DFT results

Calculations on Cd4SSe3 (Cm, No. 8) with Stillinger-Weber (force field) yield a cell volume V of 431.2 Å³, a number of formula units Z of 2 and a volume per atom of 26.95 Å³.